Computed values

Q: What does DFT-PBEsol give for L21 ErCu2In (remark: 4f moments left out)?
A: The magnetic moment is 0.00 μB per formula unit.

Q: What does DFT-r2SCAN give for Cs4Na2TlP3 (Fmm2, No. 42)?
A: The magnetic moment is 0.00 μB per formula unit.

Task: estimate the DFT-HSE06 result for RuNbO4 (I-4m2, No. 119) (remark: another spin order may be lower).
Answer: total magnetic moment per formula unit 1.00 μB

Q: What does DFT-PBEsol give for L21 MnIr2Al (remark: other calculations of this phase find no net moment)?
A: The magnetic moment is 4.00 μB per formula unit.

Task: estimate the r2SCAN+rVV10 result for Cd2SbAs (P21/c, No. 14).
Answer: magnetic moment 0.00 μB/formula unit

Q: What does r2SCAN+rVV10 give for Pd3Te4 (R-3m, No. 166)?
A: The total spin moment per formula unit is 0.00 μB.

Task: estimate the DFT-r2SCAN result for MnCo5Pd2 (I4/mmm, No. 139) (remark: another spin order may be lower).
Answer: total magnetic moment 14.06 μB per formula unit

Task: estimate the DFT (LDA) result for B2 NiMn (Pm-3m, No. 221).
Answer: total magnetic moment 4.17 μB per formula unit

Task: estimate the DFT-r2SCAN result for PtCuBe3Zn (R3m, No. 160).
Answer: net moment 0.00 μB/formula unit

Q: What does DFT-r2SCAN give for Lu2Be2CoGaO8 (P21/c, No. 14)?
A: The total spin moment is 0.00 μB per formula unit.

Q: What does DFT-r2SCAN give for Ca3SiH2 (Cmcm, No. 63)?
A: The magnetic moment per formula unit is 0.00 μB.

Q: What does DFT-HSE06 give for PdTcF6 (P42nm, No. 102)?
A: The magnetic moment is 1.00 μB/formula unit.